Ba2O5W (Pnma, orthorhombic) (+3.6% uniaxial strain along [100]) was studied in r2SCAN, where its first-shell W bond distance (max.) equals 2.111 Å and its mean transverse strain ε_trans equals -0.816 %.